monoclinic W2SrO6 [C2/m], at a temperature of 300 K by r²SCAN+U => frequency ω at which the normalized cumulative κL reaches 50% 54 cm-1, frequency ω at which the normalized cumulative κL reaches 90% 231 cm-1
orthorhombic FeP2(001) grown on CdSb-type ZnAs(001) by r²SCAN+rVV10 => work of separation W_sep 1.63 J/m², shortest interatomic distance across the interface 2.29 Å, interface dipole 0.40 eV
tetragonal Al2SiSe [I-42d] by r²SCAN => energy offset between the first and second valence bands 0.00 eV
HfSi2/ZnTe(001) Schottky junction by r²SCAN with HSE06 band edges (remark: this method failed a lab check: a barrier's change between two contacts on one III–V crystal; this method failed a lab check: a barrier's change between two nitrides or other such compounds on Si or Ge) => ΦBn 1.14 eV, ΦBp 0.82 eV
rhombohedral AlV3Zr2 [R-3m] by r²SCAN => V quadrupolar coupling magnitude 1.64 MHz, highest nuclear quadrupole resonance frequency of vanadium 0.349 MHz, Vzz at the Al nucleus -1.63 ×10²¹ V/m², aluminum electric field gradient (EFG) asymmetry parameter 0.25, Al quadrupolar coupling magnitude 5.78 MHz, highest nuclear quadrupole resonance frequency of aluminum 1.71 MHz
monoclinic W2BiLaO9 [P21/c] by r²SCAN => cell volume per atom 13.7 A^3/atom
SrAl2Ge2 [I4/mmm] by r²SCAN => free-carrier plasma energy without interband screening 2.54 eV, unscreened plasma energy (minimum over polarisation directions) 2.47 eV, lowest plasmon energy 13.78 eV, αs (opaque sample) 56 %, luminous transmittance of a 10 nm thick film 22 %, width of the hyperbolic region 0.00 eV
hexagonal Sn3Ti2Hf3 [P63/mcm] by r²SCAN => real part of the dielectric function at 633 nm 5.0, ε2 at 633 nm 26
Ba3MgGe2 [Ibam] by r²SCAN + spin-orbit coupling (remark: The undoped crystal's own electrons and holes change the coefficient by 10 μV/K or more up to 10¹⁹ per cm³ at 600 K and up to 10²⁰ at 900 K, and the second set's often at heavier doping and lower temperature too. Those values, of which some even have their sign reversed, hang on the gap, and on giving electrons and holes the same relaxation time. r2SCAN usually makes a gap too narrow. HSE06 gives these bands a gap of 0.46 eV) => a-axis Seebeck coefficient αa (undoped, T = 300 K) -220 μV K⁻¹, a-axis Seebeck coefficient αa (undoped, T = 600 K) -161 μV K⁻¹, a-axis Seebeck coefficient αa (undoped, T = 900 K) -139 μV K⁻¹, intrinsic b-axis thermopower at 300 K -53 μV K⁻¹, intrinsic b-axis thermopower at 600 K -52 μV K⁻¹, intrinsic b-axis thermopower at 900 K -91 μV K⁻¹
monoclinic molybdenum(III) iodide (MoI3) [C2/m] by LC-ωPBE => calculated bandgap energy 7.73 eV
orthorhombic BiPd6Mg5 [Cmmm] by r²SCAN => free-carrier plasma energy without interband screening 5.25 eV, lowest plasmon energy 11.72 eV, plasmonic quality factor −ε1/ε2 at 633 nm 0.73, αs (opaque sample) 31 %, luminous transmittance of a 10 nm thick film 38 %, width of the hyperbolic region 0.00 eV
trigonal AlCuCoHf [P-3m1] by r²SCAN => density of states at the Fermi level with spin-orbit coupling 0.49 per eV per atom, spin-orbit-corrected cohesive energy E_coh 4.91 eV/atom